Calculated properties

Crystal  Space group  Functional  Electrons per atom (filled shells, Cs 5p)  Band centre from the valence band top (filled shells, Cs 5p) [eV]  Electrons per atom (filled shells, V 3d)  Band centre from the valence band top (filled shells, V 3d) [eV]  Electrons per atom (filled shells, Se 4p)  Band centre from the valence band top (filled shells, Se 4p) [eV]
CsRaVSe4  P21/m  r2SCAN+rVV10  6.0  -7.82  3.8  -2.20  4.8  -1.83